First-principles data

[rev-vdW-DF2] L12 SnPd3: bulk modulus = 149 GPa
[r2SCAN+rVV10] half-Heusler BiAuCa: bulk modulus = 61 GPa
[GGA-PBEsol] cubic ordered Zn0.75Cd0.25Te (P-43m, #215): bulk modulus = 48 GPa
[r²SCAN] rhombohedral Ta2LiNSe2 (R-3m, #166): bulk modulus = 125 GPa
[GGA-PBEsol] clausthalite (lead selenide), under an applied pressure of 6 GPa: bulk modulus = 80 GPa [experiment: PbSe (Fm-3m) at ambient pressure: bulk modulus 48.5 GPa]
[MACE-MPA-0 (machine-learned potential)] TaNbRu2 (P4/mmm): bulk modulus = 202 GPa
[r²SCAN] hexagonal CrTaGe (P-62m, #189), spin-unpolarized: bulk modulus = 225 GPa
[r²SCAN] W2MoN3 (P-6m2): bulk modulus = 373 GPa
[PET-OMat-S (machine-learned potential)] tetragonal Pb4NbSc (I422, #97): bulk modulus = 56 GPa
[PET-OMAD-S (machine-learned potential)] orthorhombic B3PAsSb (Imm2, #44): bulk modulus = 131 GPa
[GGA-PBEsol] cubic ordered Zn0.75Cd0.25S (P-43m, #215): bulk modulus = 74 GPa
[GGA-PBEsol] cubic ordered Al0.25In0.75P (P-43m, #215): bulk modulus = 72 GPa
[r²SCAN] orthorhombic V3SiC (Cmcm, #63): bulk modulus = 230 GPa
[GGA-PBEsol] tetragonal AlCo2Nb (P4/mmm, #123): bulk modulus = 210 GPa
[r²SCAN] tetragonal ZnCu2Ni (I-4m2, #119): bulk modulus = 166 GPa
[PBE+D3(BJ)] hexagonal GaBNAs (P-6m2, #187), biaxially strained by -0.5% in the (0001) plane: bulk modulus = 78 GPa
[GGA-PBEsol] BaScGeH (P-6m2): bulk modulus = 50 GPa
[GGA-PBEsol] cubic MoTi (Pm-3m, #221): bulk modulus = 185 GPa
[GGA-PBEsol] rhombohedral ordered Mg0.5Zn0.5O (R3m, #160), +0.75% uniaxial deformation along [11-20]: bulk modulus = 132 GPa
[r²SCAN] orthorhombic CoTaB (Pnma, #62): bulk modulus = 291 GPa
[r²SCAN] orthorhombic TaCuK2S4 (Fddd, #70): bulk modulus = 22 GPa
[r2SCAN+rVV10] RbAuSnPo3 (P4cc): bulk modulus = 17 GPa
[PET-MAD-S 1.6 (machine-learned potential)] rhombohedral TiVC (R3m, #160): bulk modulus = 165 GPa
[GGA-PBEsol] trigonal ordered Sc0.5In0.5N (P3m1, #156): bulk modulus = 127 GPa